Computed values

* La2In3 (P4/mbm): r²SCAN PDOS(EF) of lanthanum 5d orbitals per eV per atom of La 0.87, PDOS(EF) of lanthanum 4f orbitals per eV per atom of La 0.085, PDOS(EF) of indium 5s orbitals per eV per atom of In 0.048, PDOS(EF) of indium 5p orbitals per eV per atom of In 0.33